DFT results

B3CZr4 (space group #221)
functional: PET-OMAD-S (machine-learned potential)
remark: without LO-TO splitting
maximum zone-center phonon frequency (no LO-TO splitting): 553 cm^-1

Ag3Mg4F12 (space group Im-3)
functional: r2SCAN
remark: without LO-TO splitting
maximum zone-center phonon frequency (no LO-TO splitting): 482 cm^-1